Computed values

According to r²SCAN, Gd3LuV4O16 (space group C222) has a main component V_zz of the EFG tensor at Lu of 11.1 ×10²¹ V/m², a Lu quadrupolar asymmetry parameter η_Q of 0.20, a Lu quadrupolar coupling constant C_Q (absolute value) of 941 MHz and a highest Lu NQR frequency of 201 MHz.
At the r²SCAN level, Hf4InSnN2 (space group P-6m2) shows a modulus of rigidity of 90.2 GPa, an elastic modulus (E) of 227 GPa, a transverse contraction ratio of 0.26, a calculated density of 12.1 g cm⁻³, a bulk modulus (K) of 158 GPa and a universal anisotropic index of 0.12.
According to r²SCAN, In4Sn3O12 (space group P-1) has an electron Fröhlich parameter α_e of 1.20, a binding energy of the electron polaron of 69 meV, an electron polaron effective mass of 0.25 m₀ and an average longitudinal optical (LO) phonon energy of 56 meV.
According to r2SCAN + spin-orbit coupling, L12 Pd3Pt has a Pd orbital moment for magnetization along the a axis of 0.020 μB and a Pt orbital moment for magnetization along the a axis of 0.188 μB.
At the r²SCAN level, KYSTe (space group R3m) shows a frequency of the lowest Γ-point optical mode (negative values denote imaginary frequencies) of 98.85 cm-1, an average high-frequency dielectric constant of 5.365, a polarization-averaged long-wavelength refractive index of 2.316 and a linear birefringence (e-ray index minus o-ray index) of -0.379.
At the r2SCAN+U level, Sr2YGaCr2O7 (space group Ima2) shows a largest magnetic moment from the spin density integrated over an atomic sphere of 2.75 μB, an avg. spin splitting (VBM − 1 eV to VBM) of 0.009 eV, a mean spin splitting ⟨ΔE_s⟩ of the empty bands (lowest 1 eV) of 0.004 eV and an energy of the lowest competing magnetic order relative to the lowest altermagnetic order of -0.7 meV per magnetic atom.
At the r2SCAN+U level, Mg3FeO4 (space group P2_1/m) shows an RMS atomic displacement (Mg, a axis, 298 K) of 0.064 Å, a b-axis RMS displacement of Mg at 298 K of 0.066 Å, a root-mean-square displacement of magnesium along the c axis at 298 K of 0.066 Å, an RMS atomic displacement (Fe, a axis, 298 K) of 0.066 Å, a b-axis RMS displacement of Fe at 298 K of 0.073 Å and a root-mean-square displacement of iron along the c axis at 298 K of 0.065 Å.
According to r²SCAN, CuIn2S3Cl (space group R-3m) has an average Cu Bader charge of 0.56 e, an average In Bader charge of 1.46 e, an average S Bader charge of -0.93 e and an average Cl Bader charge of -0.67 e.
At the r²SCAN level, ScAu8Ga2 (space group P-1) shows a main component V_zz of the EFG tensor at Sc of -1.21 ×10²¹ V/m², a Sc quadrupolar asymmetry parameter η_Q of 0.97, a Sc quadrupolar coupling constant C_Q (absolute value) of 6.41 MHz, a highest Sc NQR frequency of 1.23 MHz, a main component V_zz of the EFG tensor at Ga of 4.48 ×10²¹ V/m² and a Ga quadrupolar asymmetry parameter η_Q of 0.48.
According to HSE06, a missing C atom (v_C) in C15H15NSe2 (space group P-1) (site 2i at 0.19 0.49 0.4) has a (2+/0) thermodynamic transition level above the valence band edge of 0.46 eV and a (2+/0) thermodynamic transition level below the conduction band edge of 3.33 eV.
According to PBEsol, ordered HgS0.4Te0.6 (space group I-4m2) has an elastic stiffness coefficient c44 of 18.47 GPa, a Poisson's ratio (Voigt–Reuss–Hill average) of 0.371, a polycrystalline longitudinal sound velocity of 2.895 km/s, a polycrystalline shear wave velocity of 1.312 km/s and an elastic-constant Debye temperature T_D of 140.8 K.
At the r2SCAN+rVV10 level, amorphous arsenic-antimony-tellurium-selenium (21 at.% As, 16 at.% Sb, 13 at.% Te and 50 at.% Se) shows a mass density (ρ) of 4.989 g cm⁻³, a mean bond distance of 2.561 Å and a formation energy per atom of -0.064 eV/atom.